When Y2CuB2 (Cmmm, no. 65) is calculated with r²SCAN, the wavelength at the reflectance minimum is 580 nm and the dip reflectivity R_dip is 33 %.

We ran r²SCAN on Sc6Co2Ag (Immm, no. 71) and found that its density of states at the Fermi energy is 1.07 per eV per atom.